| formula | symmetry | theory | result |
|---|---|---|---|
| fresnoite-type Rb2V3O8 | - | r2SCAN+rVV10 | unit cell volume (Z = 2) 429.8 Å³ |
| CaCdO2 | P4/mmm | rVV10 | cell volume 55.31 Å³; number of atoms in the cell 4 |
| MnGe | P213 | MACE-MPA-0 (machine-learned potential) | volume of the conventional unit cell (8 atoms) 107.5 Å³ |
| ordered In0.5Al0.5Te | Cm | PET-OMAD-S (machine-learned potential) | unit cell volume 471.9 Å³; number of atoms in the cell 16; volume per atom 29.50 Å³ |
| ordered Sc0.8Ga0.2N | I-4m2 | OFR2 | conventional cell volume 274.7 Å³; number of atoms in the cell 20 |
| MgZn7S5Se3 | P3m1 | DFT (PBEsol) | unit cell volume 332.8 Å³; number of formula units Z 1 |
| Sr2PtCuAs2 | P-6m2 | WC | volume of the unit cell (Z = 1) 136.4 Å³ |
| YAuF6 | I4/m | DFT (r2SCAN) | unit cell volume (Z = 8) 891.5 Å³; volume per atom 13.93 Å³ |
| KVN2 | Cmce | DFT (r2SCAN) | volume of the unit cell 547.2 Å³; number of formula units Z 8 |
| magnesium oxide (MgO) | P42/mnm | TM | unit-cell volume (8 atoms) 98.83 Å³ |
| Au2Cu | Cmcm | DFT (PBEsol) | conventional cell volume 182.9 Å³; number of formula units Z 4 |
| RaThCl6 | Fdd2 | DFT (PBE) | conventional cell volume 3156 Å³; number of atoms in the cell 64; volume per atom 49.32 Å³ |
| PbSnO2 | Imma | PET-MAD-S 1.6 (machine-learned potential) | unit-cell volume (16 atoms) 320.7 Å³ |
| UZr3N4 | R-3m | DFT (r2SCAN) | unit cell volume (hexagonal axes) 304.3 Å³; number of atoms in the cell 24; volume per atom 12.68 Å³ |
| platinum tribromide (PtBr3) | R-3 | r2SCAN+rVV10 | volume of the conventional unit cell (hexagonal axes) 3869 Å³; number of formula units Z 36 |
| In3BAl2Sb6 | Pmm2 | PET-MAD-S 1.6 (machine-learned potential) | unit cell volume (12 atoms) 357.8 Å³; volume per atom 29.82 Å³ |